Simulation summary

compound; symmetry; system; functional; band gap used in the calculation (HSE06 with spin-orbit coupling) [eV]
monoclinic As2Te2Se; P2_1; temperature: 600, bands: hse06, carriers: electrons, doping: 19; r2SCAN's bands fitted to HSE06's (with spin-orbit coupling); 0.97
orthorhombic Sr2Ge; Pnma; -; r2SCAN's bands fitted to HSE06's (with spin-orbit coupling); 0.83